Q: What does r2SCAN+rVV10 give for PtBi2Te (space group Pnma)?
A: The total DOS at the Fermi energy calculated with SOC is 0.30 per eV per atom.

Q: What does r²SCAN give for Fe4CoIr (space group C2/m)?
A: The total DOS at the Fermi energy calculated with SOC is 0.46 per eV per atom and the spin-orbit-corrected cohesive energy E_coh is 5.07 eV atom⁻¹.

Task: estimate the r²SCAN result for WFe2Pt (space group P4/mmm).
Answer: total DOS at the Fermi energy calculated with SOC 0.61 per eV per atom and spin-orbit-corrected cohesive energy E_coh 5.48 eV atom⁻¹

Task: estimate the r²SCAN result for CuAu8Sn2 (space group Immm).
Answer: total DOS at the Fermi energy calculated with SOC 0.31 per eV per atom

Q: What does r2SCAN+rVV10 give for ScTe3 (space group Cmcm)?
A: The total DOS at the Fermi energy calculated with SOC is 0.25 per eV per atom.

Task: estimate the r²SCAN result for WRu3 (space group P63/mmc).
Answer: total DOS at the Fermi energy calculated with SOC 1.02 per eV per atom and spin-orbit-corrected cohesive energy E_coh 6.52 eV atom⁻¹

Q: What does r²SCAN give for Mg2IrSi2 (space group C2/m)?
A: The total DOS at the Fermi energy calculated with SOC is 0.26 per eV per atom and the spin-orbit-corrected cohesive energy E_coh is 4.30 eV atom⁻¹.

Task: estimate the r²SCAN result for La2Ag3Au2 (space group C2/m).
Answer: total DOS at the Fermi energy calculated with SOC 0.57 per eV per atom

Task: estimate the r²SCAN result for La4Ir2Au (space group Pnma).
Answer: total DOS at the Fermi energy calculated with SOC 0.62 per eV per atom

Task: estimate the r²SCAN result for Pt5ZnAs (space group P4/mmm).
Answer: total DOS at the Fermi energy calculated with SOC 0.47 per eV per atom

Task: estimate the r²SCAN result for Ta4NbMn (space group P4/mmm).
Answer: total DOS at the Fermi energy calculated with SOC 0.84 per eV per atom and spin-orbit-corrected cohesive energy E_coh 6.62 eV atom⁻¹

Task: estimate the r²SCAN result for RuZnSn (space group I4/mmm).
Answer: total DOS at the Fermi energy calculated with SOC 0.57 per eV per atom

Q: What does r2SCAN+rVV10 give for Sc2Te3 (space group Immm)?
A: The total DOS at the Fermi energy calculated with SOC is 0.008 per eV per atom.

Task: estimate the r²SCAN result for VNi6Sb (space group P4/mmm).
Answer: total DOS at the Fermi energy calculated with SOC 0.82 per eV per atom

Q: What does r²SCAN give for YTi6Sn4 (space group R-3m)?
A: The total DOS at the Fermi energy calculated with SOC is 0.65 per eV per atom.

Q: What does r²SCAN give for TaCoGa2 (space group P4/mmm)?
A: The total DOS at the Fermi energy calculated with SOC is 0.35 per eV per atom.

Q: What does r²SCAN give for ErIrGe (space group Pnma)?
A: The total DOS at the Fermi energy calculated with SOC is 0.30 per eV per atom.

Task: estimate the r²SCAN result for TaRh6In5 (space group Cmmm).
Answer: total DOS at the Fermi energy calculated with SOC 0.35 per eV per atom

Task: estimate the r²SCAN result for Ta2FeSi2 (space group C2/m).
Answer: total DOS at the Fermi energy calculated with SOC 0.42 per eV per atom and spin-orbit-corrected cohesive energy E_coh 6.28 eV atom⁻¹

Task: estimate the r²SCAN result for CaPt6B3 (space group Cm).
Answer: total DOS at the Fermi energy calculated with SOC 0.29 per eV per atom and spin-orbit-corrected cohesive energy E_coh 5.60 eV atom⁻¹

Q: What does r²SCAN give for YAu7Ga5 (space group Imm2)?
A: The total DOS at the Fermi energy calculated with SOC is 0.22 per eV per atom.

Q: What does r²SCAN give for Ba3Ca2Au3 (space group Cmcm)?
A: The total DOS at the Fermi energy calculated with SOC is 0.85 per eV per atom.

Task: estimate the r²SCAN result for Zr2Sn3 (space group C2/m).
Answer: total DOS at the Fermi energy calculated with SOC 0.38 per eV per atom

Task: estimate the r²SCAN result for Sr3Pd8Au (space group R-3m).
Answer: total DOS at the Fermi energy calculated with SOC 0.57 per eV per atom